Calculated properties

At the r²SCAN+rVV10 level, rock-salt PbSe shows an average effective mass of the heavier carrier of 0.17 mₑ.